Calculated properties

DFT-r2SCAN run on Ta3In2Se6 in R32 finished: conventional cell volume (hexagonal axes) = 788.1 Å³, number of formula units Z = 3
DFT-PBEsol run on monoclinic La2PtGa in P21/m finished: conventional cell volume = 204.9 Å³, number of formula units Z = 2
DFT-r2SCAN run on monoclinic Ce2HoYN4 in P2/m finished: conventional cell volume = 123.2 Å³, number of atoms in the cell = 8
r2SCAN+U run on NiScO(BO3) in Pmc21 finished: conventional cell volume = 283.9 Å³, number of atoms in the cell = 28
DFT-PBEsol run on K4BrCl3 in Pm-3m finished: conventional cell volume = 254.1 Å³, number of atoms in the cell = 8
OFR2 run on monoclinic NaLiCdI4 in P2/m finished: conventional cell volume (Z = 1) = 227.1 Å³, volume per atom = 32.44 Å³
PET-OMat-S (machine-learned potential) run on tetragonal Ca2ScTaO6 in I4/m finished: conventional cell volume (20 atoms) = 253.4 Å³
DFT-PBE run on alpha-Fe2O3 in R-3c finished: conventional cell volume (hexagonal axes) = 321.3 Å³, number of atoms in the cell = 30
DFT-r2SCAN run on tetragonal Cs2CdGeBr6 in P4mm finished: conventional cell volume (10 atoms) = 346.1 Å³, volume per atom = 34.61 Å³
MACE-MPA-0 (machine-learned potential) run on orthorhombic ScPb2TaO6 in Pmm2 finished: conventional cell volume (10 atoms) = 142.4 Å³
HSE06+D3 run on cubic Xe in Fm-3m finished: conventional cell volume (4 atoms) = 287.4 Å³
DFT-r2SCAN run on Bi2TaNbO8 in P2 finished: conventional cell volume = 159.3 Å³, number of formula units Z = 1, volume per atom = 13.27 Å³